Q: What does r2SCAN+rVV10 give for a (110)-oriented hafnium triselenide surface in Cmcm (terminated by Se over Hf)?
A: The mean in-plane tensile surface stress is 0.3 N/m.